First-principles data

[r2SCAN+rVV10] P4/nmm PbClF(001)/Fm-3m BaS(100): separation work = 0.356 J/m², minimum distance across the interface d_min = 2.71 Å, interface dipole (ID) = 1.42 eV
[r2SCAN+rVV10] Pnma MoO3(100)/Fm-3m HfO2(110): separation work = 0.775 J/m², minimum distance across the interface d_min = 2.21 Å, interface dipole (ID) = 1.05 eV
[r2SCAN+rVV10] Pnma TiSi(001)/Fd-3m Bi2Ru2O7(111): separation work = 3.04 J/m², minimum distance across the interface d_min = 1.69 Å
[r2SCAN+rVV10] I4/mcm Fe2B(001)/P2_13 RuGe(100) (remark: this method failed a lab check: work of separation): separation work = 3.90 J/m²
[r2SCAN+rVV10] Fm-3m Ag(100)/I4/mmm Ba2ZrO4(001) (remark: this method failed a lab check: work of separation): separation work = 0.736 J/m²
[r2SCAN+rVV10] P-6m2 WN(0001) on Pnma BaI2(001) (remark: this method failed a lab check: work of separation): separation work = 0.89 J/m²
[r2SCAN+rVV10] P4/nmm BiOI(001)/F-43m ZnS(110): separation work = 0.191 J/m², minimum distance across the interface d_min = 3.70 Å, interface dipole (ID) = -0.0621 eV
[r2SCAN+rVV10] Fm-3m NiSi2(111)/Fm-3m ScN(100) (remark: this method failed a lab check: work of separation): separation work = 1.74 J/m²
[r2SCAN+rVV10] P-3m1 SrZn2As2(10-11)/I-42d AgAlSe2(110): separation work = 0.551 J/m², minimum distance across the interface d_min = 2.53 Å, interface dipole (ID) = -1.29 eV
[r2SCAN+rVV10] Pm-3m TiRu(110)/F-43m ZnS(110) (remark: this method failed a lab check: work of separation): separation work = 2.27 J/m²
[r2SCAN+rVV10] Pm-3m ZrIr3(110)/I-42d CuGaS2(101) (remark: this method failed a lab check: work of separation): separation work = 2.33 J/m²
[r2SCAN+rVV10] P4/mmm TiAl(101)/P6_3/mmc MoTe2(0001) (remark: this method failed a lab check: work of separation): separation work = 0.932 J/m²
[r2SCAN+rVV10] P6_3/mmc Zn(0001)/Pmc2_1 AlGaN2(010) [wurtzite (10-10)] (remark: this method failed a lab check: work of separation): separation work = 1.37 J/m²
[r2SCAN+rVV10] P42/mnm IrO2(100) on Pnma MoO3(100) (remark: this method failed a lab check: work of separation): separation work = 1.49 J/m²
[r2SCAN+rVV10] F-43m BeTe(100)/I4_1/amd BaCu2O2(001), fit 2: separation work = 1.85 J/m², minimum distance across the interface d_min = 1.49 Å, interface dipole (ID) = 2.15 eV
[r2SCAN+rVV10] Ccce AuSn4(010)/P6/mmm YSi2(10-10): separation work = 1.30 J/m², minimum distance across the interface d_min = 2.46 Å, work function of AuSn4 minus that of YSi2 = -0.40 eV